DFT results

compound; space group; functional; result
Nb2RhAl3; P63/mmc; DFT-r2SCAN; resistivity times mean free path along worst axis 19.5 ×10⁻¹⁶ Ω m²
La8NiAl2; C2/m; DFT-r2SCAN; resistivity times mean free path along worst axis 30.7 ×10⁻¹⁶ Ω m²
La4NiZn; P21/m; DFT-r2SCAN; "resistivity times mean free path along worst axis 24.9 ×10⁻¹⁶ Ω m²; spin polarisation of current 1 %"
CaScAg2; P4/mmm; DFT-r2SCAN; resistivity times mean free path along worst axis 11.9 ×10⁻¹⁶ Ω m²
CeFe4Al8; I4/mmm; DFT-r2SCAN; "resistivity times mean free path along worst axis 24.7 ×10⁻¹⁶ Ω m²; spin polarisation of current -7 %"
tetragonal Heusler Pt2MnGa; -; DFT-r2SCAN; "resistivity times mean free path along worst axis 22.8 ×10⁻¹⁶ Ω m²; spin polarisation of current 39 %"
Hf4CoCuAs2; Pm; DFT-r2SCAN; resistivity times mean free path along worst axis 64.0 ×10⁻¹⁶ Ω m²
PrIrGe; Pnma; DFT-r2SCAN; resistivity times mean free path along worst axis 37.6 ×10⁻¹⁶ Ω m²